Calculated properties

At the CHGNet 0.3.0 (machine-learned potential) level, tetragonal Mn₂CaSrO₆ (P4/mmm, No. 123) (remark: not the ground state) shows a cell volume V of 113.2 Å³, a number of formula units Z of 1 and a volume per atom of 11.32 Å³.
At the PET-OMAD-S (machine-learned potential) level, monoclinic V₂MgCaO₇ (C2, No. 5) shows a cell volume V (Z = 2) of 289.6 Å³.
At the rVV10 level, tetragonal Ti₂SiPTe₂ (P4̄m2, No. 115) shows a volume of the unit cell (6 atoms) of 125.6 Å³.
At the PBEsol level, trigonal ZnCoSr₂O₂Te₂ (P3m1, No. 156) shows a unit cell volume (8 atoms) of 177.0 Å³.
According to vdW-DF2, tetragonal Ba₂AsCl (P4/mmm, No. 123) has a cell volume V (Z = 1) of 153.1 Å³.
At the PBEsol level, monoclinic WMoCs₄O₄S₄ (C2, No. 5) shows a volume of the unit cell of 791.8 Å³, a number of atoms in the cell of 28 and a volume per atom of 28.28 Å³.
According to PBEsol+D3(BJ), B2PAs (I-42d) has a unit cell volume of 196.4 Å³ and a number of formula units Z of 4.
At the MACE-MPA-0 (machine-learned potential) level, cubic CuRhCoTi (F4̄3m, No. 216) shows a unit cell volume (16 atoms) of 209.5 Å³ and a volume per atom of 13.09 Å³.